First-principles data

WMo2VC4 (space group Pmm2) by PBEsol -> lowest optical phonon at the zone centre (negative if imaginary) 185.1 cm⁻¹, electron-phonon coupling constant λ 0.451, electrons' mean free path at 300 K 6.336 nm
HgTe (space group F-43m), -3% biaxial strain in the (001) plane by r²SCAN -> lowest optical phonon at the zone centre (negative if imaginary) 102.3 cm⁻¹
NbAs (space group I41md) by N12 -> lowest optical phonon at the zone centre (negative if imaginary) 153.1 cm⁻¹
Co4 Ni2 Pd1 (space group R3m, rhombohedral) by MACE-MPA-0 (machine-learned potential) -> lowest optical phonon at the zone centre (negative if imaginary) 63.12 cm⁻¹
Hf3 S2 Se3 Te1 (space group P3m1, trigonal) by rVV10 -> lowest optical phonon at the zone centre (negative if imaginary) 17.60 cm⁻¹
Cd1 Hg2 Mg1 Se4 (space group I4̄2m, tetragonal), -0.8% uniaxial strain along [100] by HSE06 -> lowest optical phonon at the zone centre (negative if imaginary) 26.37 cm⁻¹
arsenic selenide (As₂Se₃) (space group C2/m, monoclinic), -1.5% uniaxial strain along [100] by r²SCAN+D3(BJ) -> lowest optical phonon at the zone centre (negative if imaginary) 46.13 cm⁻¹
TiIrBi (space group F-43m) by vdW-DF3-opt2 -> lowest optical phonon at the zone centre (negative if imaginary) 162.7 cm⁻¹